First-principles data

GFN1-xTB (tight binding) gives rhombohedral ordered Ge₀.₄Si₀.₆ [R3̄m, no. 166] a unit cell volume (hexagonal axes) of 683.1 Å³, a number of atoms in the cell of 30 and a volume per atom of 22.77 Å³.

PET-OMAD-S (machine-learned potential) gives cubic HfSeTe [F4̄3m, no. 216] a volume of the unit cell of 1314 Å³, a number of atoms in the cell of 48 and a volume per atom of 27.38 Å³.

r2SCAN+rVV10 predicts that rhombohedral PaOSeI [R3m, no. 160] has a cell volume (hexagonal axes) of 291.2 Å³ and a number of formula units Z of 3.

DFT-PBE gives KF [Fm-3m] a unit-cell volume of 159.4 Å³ and a number of formula units Z of 4.

PET-MAD-S 1.6+D3(BJ) (machine-learned potential) gives 2H-MoSSe [P63mc] a volume of the conventional unit cell of 114.8 Å³, a number of formula units Z of 2 and a volume per atom of 19.13 Å³.

DFT-PBEsol predicts that monoclinic TaBiBa₂O₆ [C2/m, no. 12] has a unit cell volume (Z = 2) of 310.7 Å³.

r2SCAN+D3(BJ) gives monoclinic W₃Se₄STe [Cm, no. 8] a unit cell volume (Z = 2) of 378.3 Å³.

DFT-PBEsol predicts that hexagonal Pd₂BaSi [P6₃/mmc, no. 194] has a conventional cell volume of 176.5 Å³ and a number of formula units Z of 2.

DFT-r2SCAN predicts that monoclinic Al₂Sc₄O₉ [P2₁/c, no. 14] has a cell volume of 690.6 Å³, a number of formula units Z of 4 and a volume per atom of 11.51 Å³.

r2SCAN+U predicts that monoclinic W₁₂Y₁₁LiO₄₈ [Cm, no. 8] has a unit cell volume of 1852 Å³ and a number of formula units Z of 2.

DFT-r2SCAN predicts that beta-lithium stannate has a cell volume (Z = 8) of 476.6 Å³.

DFT-PBEsol gives PbBaZr2O6 [P4/mmm] a volume of the conventional unit cell of 144.3 Å³, a number of formula units Z of 1 and a volume per atom of 14.43 Å³.

SevenNet-0 (machine-learned potential) predicts that tetragonal ordered In₀.₈Al₀.₂Sb [I4̄, no. 82] has a volume of the unit cell of 705.2 Å³ and a number of atoms in the cell of 20.

DFT-r2SCAN gives orthorhombic Zn₂FeMn [Cmmm, no. 65] a unit cell volume (8 atoms) of 104.6 Å³.

r2SCAN+rVV10 gives monoclinic Sn₃GeSe₄ [Pm, no. 6] a volume of the conventional unit cell of 210.2 Å³, a number of formula units Z of 1 and a volume per atom of 26.28 Å³.

DFT-r2SCAN predicts that tetragonal AgZrMg₂ [I4/mmm, no. 139] has a volume of the unit cell of 324.4 Å³ and a number of formula units Z of 4.

DFT-PBEsol gives tetragonal V₂Ti₂SiGe [I4mm, no. 107] a unit-cell volume of 173.2 Å³ and a number of formula units Z of 2.

DFT-PBEsol gives tetragonal ZrHf₃Ge₄Sb₄ [I4mm, no. 107] a unit cell volume of 487.0 Å³ and a number of formula units Z of 2.

r2SCAN+rVV10 gives triclinic Rb₂In₂Te₆O₁₆ [P1̄, no. 2] a unit cell volume of 446.9 Å³ and a number of formula units Z of 1.

DFT-r2SCAN predicts that cubic Ir₁₆Zr₆Si₇ [Fm3̄m, no. 225] has a volume of the conventional unit cell (116 atoms) of 1753 Å³.

DFT-HSE06 predicts that Rb5H4Cl [Immm] has a unit-cell volume (20 atoms) of 596.7 Å³ and a volume per atom of 29.83 Å³.

DFT-PBEsol gives Sr2MgWS6 [I4/m] a unit cell volume of 427.6 Å³, a number of formula units Z of 2 and a volume per atom of 21.38 Å³.

DFT-PBEsol predicts that ZrRuFeSn [P4/nmm] has a cell volume of 124.1 Å³ and a number of atoms in the cell of 8.

TM gives cubic SnRu [Pm3̄m, no. 221] a unit-cell volume (2 atoms) of 32.81 Å³ and a volume per atom of 16.40 Å³.

DFT-HSE06 predicts that tetragonal ZnSn₄Te₅ [I4, no. 79] has a unit cell volume (20 atoms) of 620.3 Å³.

HSE06+D3 predicts that monoclinic ordered BeCl₁.₅I₀.₅ [Cm, no. 8] has a unit cell volume (12 atoms) of 337.0 Å³.

PBEsol+D3(BJ) gives rhombohedral BiSnSe₃ [R3̄, no. 148] a volume of the conventional unit cell (hexagonal axes) of 802.3 Å³, a number of formula units Z of 6 and a volume per atom of 26.74 Å³.

DFT-r2SCAN predicts that tetragonal PbSr₄S₅ [I4/mmm, no. 139] has a unit cell volume (Z = 2) of 548.2 Å³.

r2SCAN-L gives monoclinic GaNi₂Ca₂ [C2/m, no. 12] a unit cell volume (Z = 2) of 192.5 Å³.

DFT-r2SCAN gives orthorhombic rubidium phosphate [Pmmn, no. 59] a conventional cell volume (Z = 2) of 300.3 Å³.

r2SCAN+rVV10 gives TlAuSe [Cmcm] a unit cell volume of 337.0 Å³ and a number of formula units Z of 4.

rev-vdW-DF2 predicts that trigonal Sn₅Sb₄Te₃ [P3m1, no. 156] has a unit cell volume (Z = 1) of 367.8 Å³.